DFT results

Ba2TeO in P4/mmm was studied in PET-OMAD-S (machine-learned potential), where its unit cell volume (Z = 1) equals 135.0 Å³ and its volume per atom equals 33.75 Å³.
Within PET-OMAD-S (machine-learned potential), schiavinatoite (BNbO4) is found to have a unit cell volume (Z = 4) of 212.3 Å³.
Within DFT-r2SCAN, LiNaAl2Se4 in I-42m is found to have a volume of the unit cell of 398.1 Å³ and a number of formula units Z of 2.
Within DFT-r2SCAN, ScBiO4 in Cmmm is found to have a unit cell volume of 155.7 Å³, a number of atoms in the cell of 12 and a volume per atom of 12.98 Å³.